DFT results

MgO in Fm-3m; LDA; unit-cell volume 73.34 Å³; number of atoms in the cell 8
CaScCuSe3 in P2_1/m, No. 11; PBEsol; volume of the unit cell 255.8 Å³; number of formula units Z 2
Rh2Cu in I4/mmm, No. 139; LDA; volume of the unit cell 75.79 Å³; number of atoms in the cell 6; volume per atom 12.63 Å³
YBi2Cu2O4Se2 in I4/mmm, No. 139; r2SCAN+rVV10; unit cell volume 365.2 Å³; number of formula units Z 2
Ba5Pb11F32 in Pm; PBE0; conventional cell volume 823.2 Å³; number of atoms in the cell 48; volume per atom 17.15 Å³
CdGePBi in R3m, No. 160; rev-vdW-DF2; unit cell volume (hexagonal axes, 12 atoms) 320.8 Å³
NbTaC in R3m, No. 160; RPBE; unit cell volume (hexagonal axes) 129.4 Å³; number of formula units Z 3; volume per atom 14.38 Å³
Au; PBE; unit cell volume 72.74 Å³; number of atoms in the cell 4
CsCl-type NH4Cl in P-43m, No. 215; BEEF-vdW; unit cell volume 61.62 Å³; number of atoms in the cell 6
ordered Ba0.25Ca0.75S in P4/mmm, No. 123; PBEsol; unit cell volume (8 atoms) 201.0 Å³
TiMnCu4Ga2 in P4/mmm, No. 123; r2SCAN; conventional cell volume 105.1 Å³; number of formula units Z 1; volume per atom 13.14 Å³
Cs4RbAuO2Se in P4/mmm, No. 123; AM05; unit-cell volume (Z = 1) 322.3 Å³
PtZnPb2O6 in R3, No. 146; PET-OMat-S (machine-learned potential); conventional cell volume (hexagonal axes, Z = 3) 403.9 Å³; volume per atom 13.46 Å³
Hf3Mn3Ru4Ir2 in P4/mmm; r2SCAN+rVV10; conventional cell volume 183.0 Å³; number of atoms in the cell 12
LuHOSe in P2_1/m, No. 11; PBEsol; unit cell volume (Z = 2) 123.8 Å³; volume per atom 15.47 Å³
Ti3Mn4Cr in Im-3m, No. 229; r2SCAN (remark: doubtful); unit cell volume (Z = 2) 246.1 Å³; volume per atom 15.38 Å³
URu2Zn in P4/mmm; PBEsol; conventional cell volume 61.60 Å³; number of formula units Z 1; volume per atom 15.40 Å³
CaAuP in Cmcm, No. 63; PET-OMat-S+D3(BJ) (machine-learned potential); volume of the unit cell (12 atoms) 241.7 Å³
FeNi4Cu2 in C2/m, No. 12; PET-OMat-S (machine-learned potential); conventional cell volume 156.1 Å³; number of formula units Z 2
Sr2Fe2OS2F2 in I4/mmm, No. 139; PBE; cell volume (Z = 2) 296.7 Å³
Sr2RuInO6 in Fm-3m, No. 225; PBEsol (remark: not the ground state); unit cell volume (40 atoms) 521.4 Å³
Li3Cu3Nb2S8 in I213; r2SCAN; unit cell volume 1517 Å³; number of atoms in the cell 64; volume per atom 23.71 Å³
HfSnGeSiO8 in Pmmm, No. 47; MACE-MPA-0 (machine-learned potential); conventional cell volume 130.7 Å³; number of atoms in the cell 12
Sr4Cd3AgIn4 in Pm, No. 6; SevenNet-0 (machine-learned potential); volume of the conventional unit cell 354.6 Å³; number of atoms in the cell 12
Cd3SSeTe in P3m1, No. 156; PBEsol; cell volume 172.2 Å³; number of atoms in the cell 6
ordered MgSn0.5Si0.25Ge0.25N2 in P1, No. 1; PBEsol; unit cell volume 200.2 Å³; number of atoms in the cell 16; volume per atom 12.51 Å³
MnCo2Pb in Fm-3m, No. 225; r2SCAN; unit-cell volume (16 atoms) 225.1 Å³
CoAu3Sn4 in P-3m1, No. 164; PET-OMat-S (machine-learned potential); unit cell volume (Z = 1) 174.1 Å³
Pt2Sn5 in R-3m, No. 166; r2SCAN; volume of the conventional unit cell (hexagonal axes, 21 atoms) 499.3 Å³
MnCrO4 in P2_1/c, No. 14; r2SCAN+U; unit-cell volume 300.7 Å³; number of atoms in the cell 24
Na4PoSe in P4/mmm, No. 123; r2SCAN+rVV10; volume of the unit cell (6 atoms) 178.0 Å³; volume per atom 29.66 Å³
CoPt2Ni3 in P-3m1; r2SCAN; unit-cell volume 75.34 Å³; number of formula units Z 1